At the the RPA on formation and cohesion (on r2SCAN's orbitals) level, Mn3Ga [I4/mmm] (remark: from α-Mn) shows a RPA energy of formation ΔEf of -0.152 eV per atom.

At the r2SCAN + SOC level, holes in the valence band of InSrAsO [P63mc, No. 186] shows a (S²σ/τ)_max at room temperature subject to abs(S) ≥ 100 μV/K of 4.2 ×10¹⁰ W/(m K² s) and a (S²σ/τ)_max at T = 600 K subject to abs(S) ≥ 100 μV/K of 19 ×10¹⁰ W/(m K² s).